{"compound": "BeCN2", "space_group": "Pc", "method": "HSE06", "calculated least direct gap [eV]": 3.48}